When hexagonal YAlO3 is calculated with r2SCAN, the net moment is 0.00 μB/formula unit.